First-principles data

Q: What does DFT (r2SCAN) give for MgCr7Rh2 [P4/mmm]?
A: The unit cell volume is 134.9 Å³ and the number of formula units Z is 1.

Task: estimate the DFT (PBEsol) result for LaMg2TaN4 [P3121, No. 152].
Answer: unit cell volume 348.5 Å³, number of atoms in the cell 24 and volume per atom 14.52 Å³

Task: estimate the MACE-MPA-0 (machine-learned potential) result for Cd4Pb2S3Se3 [P3m1, No. 156].
Answer: volume of the conventional unit cell (12 atoms) 374.1 Å³

Task: estimate the DFT (r2SCAN) result for Cs2Ga2Te3Se [Imm2].
Answer: volume of the unit cell 662.6 Å³ and number of formula units Z 2